{"compound": "Mn2Co3Sb2", "space_group": "R3m", "method": "r2SCAN", "density [g/cm³]": 8.69, "energy above competing phases [meV/atom]": 27, "cohesive energy [eV/atom]": 3.82, "states at Fermi level [per eV per atom]": 0.30}
{"compound": "IBr", "space_group": "#63", "measured": "IBr (orthorhombic, Cmc21): density 4.416 g/cm³ (279 K)", "method": "r2SCAN+D4", "density [g/cm³]": 4.52, "energy above competing phases [meV/atom]": -20}